Simulation summary

Formula	Symmetry	Theory	Result
V$_4$N$_3$	I4/mmm	DFT (r2SCAN)	unit cell volume (14 atoms) 131.3 Å³
Rb$_2$PaSb$_2$S$_6$	C2/m	r2SCAN+rVV10	unit cell volume (22 atoms) 654.7 Å³
Sr2PdAl2	C2/c	DFT (r2SCAN)	unit cell volume 541.2 Å³; number of formula units Z 4; volume per atom 27.06 Å³
KS8	I4/mmm	r2SCAN+D4	unit cell volume 517.8 Å³; number of formula units Z 2
TiMo$_2$Te$_4$	C2/m	r2SCAN+rVV10	unit cell volume (14 atoms) 330.7 Å³
BaSrInSbO6	F-43m	DFT (r2SCAN)	unit cell volume (Z = 4) 557.1 Å³
Cu$_3$Be$_2$B$_3$Te$_8$	Pc	r2SCAN+rVV10	unit cell volume 695.0 Å³; number of formula units Z 2; volume per atom 21.72 Å³
TiMoRu3Co3	P4mm	DFT (r2SCAN)	unit cell volume 101.5 Å³; number of formula units Z 1
NaB$_{12}$	I-42m	DFT (r2SCAN)	unit cell volume (26 atoms) 205.4 Å³
Nb2B3	Cmcm	DFT (PBEsol)	unit cell volume (20 atoms) 198.4 Å³; volume per atom 9.922 Å³
NaTaO$_2$	P6$_3$/mmc	MACE-MPA-0 (machine-learned potential)	unit cell volume (8 atoms) 87.77 Å³; volume per atom 10.97 Å³
NaLi$_3$Au$_4$Br$_8$	R-3m	PET-OMat-S (machine-learned potential)	unit cell volume (hexagonal axes) 1441 Å³; number of formula units Z 3; volume per atom 30.03 Å³
Zr5Al	Cmmm	DFT (r2SCAN)	unit cell volume 262.1 Å³; number of formula units Z 2
In2Ga3As4Sb	R3m	BEEF-vdW	unit cell volume (hexagonal axes) 838.0 Å³; number of formula units Z 3
Pt	Fm-3m	DFT (PBE)	unit cell volume 62.49 Å³; number of atoms in the cell 4
Al3BP4	R3m	GFN1-xTB (tight binding)	unit cell volume (hexagonal axes, 24 atoms) 459.9 Å³; volume per atom 19.16 Å³